Simulation summary

Li2MnSnBr6 [R3]; HSE06; calculated band gap 3.74 eV
zinc rhodium telluride ZnRh2Te4 [Fd-3m, #227]; r2SCAN+rVV10; mean on site force constant (Zn) 71 N/m; mean on site force constant (Rh) 212 N/m; mean on site force constant (Te) 152 N/m
lanthanum silver oxide LaAgO3 [R-3c, #167], same cell size and shape as LaCuO3; PBEsol; lowest optical phonon at the zone centre (negative if imaginary) -105.7 cm⁻¹
SrNi(SO4)2 [R-3, #148], T = 300 K; r2SCAN+U; median free path (heat carriers) 9.7 nm; median speed (heat carriers) 2.7 km/s; median lifetime (heat carriers) 3.2 ps
amorphous Ti48La32Nb20 oxide; r2SCAN+rVV10 (remark: a learned potential made the glass); density 4.97 g/cm³
PrOI(001)/PdP2O6(010) stack; r2SCAN+rVV10; shortest distance across 3.02 Å
intermetallic Mn2Mg5Ga [Pbam, #55]; PET-OMat-S (machine-learned potential) (remark: without LO-TO splitting); highest zone-center phonon 300 cm⁻¹
thallium copper telluride TlCu3Te3 [R-3, #148]; r2SCAN+rVV10; nearest neighbours (Cu–Te) 2.57 Å; nearest neighbours (Tl–Te) 3.30 Å
rhodium platinum boride Rh3PtB [C2/m, #12]; r2SCAN; mean Bader basin volume (Rh) 14.3 Å³; mean Bader basin volume (Pt) 16.3 Å³; mean Bader basin volume (B) 5.7 Å³
C10H12O3 [P-1, #2]; r2SCAN+rVV10; electron effective mass 4.40 electron masses
V-phase Nb4Ni4Si7; r2SCAN; mean phonon frequency (Nb) 188 cm-1; mean phonon frequency (Ni) 214 cm-1; mean phonon frequency (Si) 319 cm-1
Ca2Hf7O16 [R-3], Sm on Ca's site, in the growth that favours it most; r2SCAN with HSE06 band edges; formation energy with Fermi level in mid gap -1.46 eV
BaVO2(AsO4) [P21/c], (011) surface, ending in O over O and BaAs; r2SCAN; outer atoms move out from slab middle (O) -0.36 Å
intermetallic RhPdBi4 [P4/mmm, #123]; r2SCAN+rVV10; shear modulus 25.4 GPa; Young's modulus 69.9 GPa; Poisson ratio 0.37; density 11.5 g/cm³; hydrostatic bulk modulus 91.7 GPa; universal anisotropy index 0.85
cubic spinel cobalt ferrite, temperature: 300; Boltzmann equation in r2SCAN+U (remark: without scattering by spins); mean lattice thermal conductivity in r2SCAN+U at 300 K 22.31 W/(m K); lattice thermal conductivity in its worst direction at 300 K by the Boltzmann equation in r2SCAN+U 22.31 W/(m K); ratio of the best direction's lattice thermal conductivity to the worst's at 300 K by the Boltzmann equation in r2SCAN+U 1.00; vs lab value: thermal conductivity = 6.28 W/(m K) (inverse spinel, 298 K, approximate)
Mg3Nb2O8 [C2/m]; HSE06+BSE; binding energy of the lowest direct exciton 1.726 eV; energy of the lowest bright exciton 4.801 eV; refractive index at 589 nm with excitons 1.957
CaMgAg4 [F-43m]; MACE-MPA-0 (machine-learned potential); volume 21.3 Å³ per atom
InAl3Sb2P2 [P3m1], +1.5% uniaxial strain along [1-100]; LDA (remark: without LO-TO splitting); highest zone-center phonon 424 cm⁻¹
intermetallic Ni5ZnGa4 [P4/mmm, #123]; r2SCAN; interband ε2 (0.5 eV) 32; interband ε2 (0.75 eV) 9.1; interband ε2 (1 eV) 5.1; interband ε2 (1.25 eV) 6.0; interband ε2 (1.5 eV) 7.2; interband ε2 (2 eV) 8.6
MgMnGeO4 [Imma, #74]; r2SCAN + spin-orbit coupling; magnetic anisotropy constant 0.073 MJ/m³; magnetic anisotropy energy 0.035 meV per magnetic atom
La4PtAg3 [P4/mmm]; r2SCAN; states at the Fermi level 0.86 per eV per atom
ScSb3Te6 [R-3m]; r2SCAN+rVV10; mean phonon frequency (Sc) 172 cm-1; mean phonon frequency (Sb) 93 cm-1; mean phonon frequency (Te) 92 cm-1
C16H12I2 [R-3m, #166]; r2SCAN+rVV10; electron mass (in the ab plane) 2.3 m_e; electron mass (along c) 0.74 m_e
zinc nickel oxide ZnNi9O10 [P-1, #2]; r2SCAN+U; rms displacement at 298 K (Zn, a) 0.068 Å; rms displacement at 298 K (Zn, b) 0.068 Å; rms displacement at 298 K (Zn, c) 0.068 Å; rms displacement at 298 K (Ni, a) 0.060 Å; rms displacement at 298 K (Ni, b) 0.061 Å; rms displacement at 298 K (Ni, c) 0.060 Å
NaSi2P3 [Cmc21, #36]; HSE06; calculated band gap 2.11 eV
amorphous Si0.61Mg0.39O1.61; r2SCAN+rVV10 (remark: a learned potential made the glass); density 2.616 g/cm³; Young's modulus 79.770 GPa; mean coordination of the cations 4.260; mean bond length 1.792 Å; formation energy -2.966 eV/atom
LaNbO4 [I41/a], holes; HSE06 + spin-orbit coupling; highest power factor over relaxation time (300 K) 27 ×10¹⁰ W/(m K² s); highest power factor over relaxation time (600 K) 33 ×10¹⁰ W/(m K² s); highest power factor over relaxation time (900 K) 33 ×10¹⁰ W/(m K² s)
strontium lead molybdenum oxide SrPbMo2O8 [I-4, #82]; MACE-MPA-0 (machine-learned potential) (remark: without LO-TO splitting); highest zone-center phonon 840 cm⁻¹
wurtzite zinc oxide, substitutional silicon on the zinc site next to a zinc vacancy; HSE06 (remark: shallow levels aren't counted); highest stable charge 2 e; lowest stable charge 0 e
neon (Ne) [Fm-3m, #225]; LDA (remark: doubtful); hole mass (harmonic mean over directions) 3.849 m_e
ZnAl2Se4 [I-4], Zn on Al's site, site 2b at 0 0 0.5; r2SCAN with HSE06 band edges (remark: further charges may be stable); emission width at 300 K (electron capture at charge 0) 0.40 eV
strontium magnesium platinum germanide SrMgPtGe2 [I-4m2, #119]; PET-MAD-S 1.6 (machine-learned potential) (remark: without LO-TO splitting); highest zone-center phonon 286 cm⁻¹